Computed values

At the r²SCAN level, the interface between NiSc and a-Al2O3 (remark: a learned potential made the glass; this method failed a lab check: effective work function on HfO₂) shows a gate electrode EWF of 3.514 eV. According to BLYP, Mo2IrRh (P4/mmm, no. 123) has a computed E_g of 0.0 eV. According to r²SCAN+rVV10, K3Ru2Br9 (P63/m, no. 176) has a number of 3p electrons per potassium atom in filled states of 6.0, a potassium 3p band centre (filled states only, valence band top at zero) of -13.03 eV, a number of 4d electrons per ruthenium atom in filled states of 6.8, a ruthenium 4d band centre (filled states only, valence band top at zero) of -2.20 eV, a number of 4p electrons per bromine atom in filled states of 5.4 and a bromine 4p band centre (filled states only, valence band top at zero) of -2.62 eV. At the HSE06 level, Pt2SnO6 (C2/m, no. 12) shows a computed E_g (direct) of 2.41 eV, a ρ of 8.37 g/cm^3 and a signed distance to the hull of all other phases (positive above) of 42 meV/atom.